First-principles data

Within a photodiode's simulation (drift-diffusion, with HSE06's gap and AMSET on r2SCAN's bands), WPb₃O₆ (No. 15) is found to have a bandwidth-efficiency product (BEP) of 0.00 GHz.